{"formula": "C18H36La2O18S6(01-1) surface", "sg": "P-1, #2", "case": "terminated by H (out of CH2) over O, H (out of H2S), half a plane of H, HS (out of H2S), CH (out of CH2) and CO, from the bulk band edges", "xc": "HSE06", "surface ionization energy [eV]": 6.0}
{"formula": "Mg3Si2Te6(0001) surface", "sg": "P-31c, #163", "xc": "r²SCAN", "surface ionization energy [eV]": 4.9}
{"formula": "Cr2MnAg2Se6(001) surface", "sg": "C2/m, #12", "case": "terminated by half a plane of Ag over 3 Se, from the bulk band edges", "xc": "r²SCAN", "surface ionization energy [eV]": 4.0}
{"formula": "MgCdZn2P4", "sg": "P21", "case": "(001) surface", "xc": "r²SCAN", "surface ionization energy [eV]": 4.4}
{"formula": "BaMoB2O6(100) surface", "sg": "P-1, #2", "case": "terminated by half a plane of O over B, O, half a plane of O and BaMo, from the bulk band edges", "xc": "HSE06", "surface ionization energy [eV]": 6.2}
{"formula": "wurtzite indium antimonide(10-10) surface", "sg": "P63mc, #186", "case": "terminated by InSb over InSb, from the bulk band edges", "xc": "HSE06", "surface ionization energy [eV]": 4.8, "lab value": "InSb (F-43m): surface ionisation energy = 4.77 eV (photothreshold)"}
{"formula": "ErPS(101) surface", "sg": "Pnma, #62", "case": "terminated by Er over Er and S, from the bulk band edges", "xc": "HSE06", "remark": "4f levels left out", "surface ionization energy [eV]": 4.3}
{"formula": "Cr3FeTb4O12(1-12) surface", "sg": "P-1, #2", "xc": "r2SCAN+rVV10", "remark": "4f levels left out", "surface ionization energy [eV]": 5.2}
{"formula": "orthorhombic MgGeN2", "sg": "Pna21", "case": "(110) surface, ending in MgN over Mg, from the bulk band edges", "xc": "r²SCAN", "surface ionization energy [eV]": 5.4}
{"formula": "Ga2Al4O9", "sg": "P-3c1", "case": "(0001) surface, ending in Al over 3 O and Al, from the bulk band edges", "xc": "r²SCAN", "surface ionization energy [eV]": 6.8}
{"formula": "MoLa2O6(112) surface", "sg": "I41/acd, #142", "case": "terminated by O over 2 La, from the bulk band edges", "xc": "r²SCAN", "surface ionization energy [eV]": 5.5}
{"formula": "PdK2S8O26(001) surface", "sg": "P-1, #2", "case": "terminated by O over O and K, from the bulk band edges", "xc": "r²SCAN", "surface ionization energy [eV]": 6.9}
{"formula": "FeSr2SbO6(001) surface", "sg": "I4/m, #87", "case": "terminated by FeSbO4 over Sr2O2, from the bulk band edges", "xc": "HSE06", "surface ionization energy [eV]": 6.4}
{"formula": "ZnCd3Te4(100) surface", "sg": "P-43m, #215", "case": "terminated by half a plane of Cd over 2 Te, from the bulk band edges", "xc": "r2SCAN+rVV10", "surface ionization energy [eV]": 5.3}
{"formula": "Au2O3 (gold(III) oxide)", "sg": "Fdd2, #43", "case": "(111) surface, terminated by O over Au, from the bulk band edges", "xc": "HSE06", "surface ionization energy [eV]": 7.9}
{"formula": "Cd3MgSSe3(010) surface", "sg": "Cm, #8", "case": "4.2 Å thick", "xc": "r²SCAN", "surface ionization energy [eV]": 6.3}
{"formula": "VKCs2F6(11-20) surface", "sg": "R-3m, #166", "case": "terminated by 2 F over Cs2KVF2, from the bulk band edges", "xc": "r2SCAN+U", "surface ionization energy [eV]": 4.6}
{"formula": "delta-aluminum oxyhydroxide(010) surface", "sg": "Pmn21, #31", "xc": "r²SCAN", "surface ionization energy [eV]": 5.2}
{"formula": "Al3LaO6(001) surface", "sg": "C2/c, #15", "case": "5.4 Å thick", "xc": "PBEsol+D3(BJ)", "surface ionization energy [eV]": 5.3}
{"formula": "InScS2(0001) surface", "sg": "P63/mmc, #194", "case": "terminated by half a plane of In over S, from the bulk band edges", "xc": "r²SCAN", "surface ionization energy [eV]": 4.2}
{"formula": "LaAsS3", "sg": "Pna21", "case": "(100) surface, ending in S (out of AsS) over As (out of AsS), La, S, S, S, S, La, AsS, AsS and La, from the bulk band edges", "xc": "HSE06", "surface ionization energy [eV]": 5.2}
{"formula": "YAlS3", "sg": "Ama2", "case": "(010) surface", "xc": "r2SCAN+rVV10", "surface ionization energy [eV]": 7.2}
{"formula": "K5H3F2(010) surface", "sg": "C2/m, #12", "case": "5.8 Å thick", "xc": "PBEsol", "surface ionization energy [eV]": 3.5}
{"formula": "SrK2P4O12(100) surface", "sg": "I-4, #82", "case": "terminated by O over half a plane of O, P, 3 O, P and O, from the bulk band edges", "xc": "r²SCAN", "surface ionization energy [eV]": 9.5}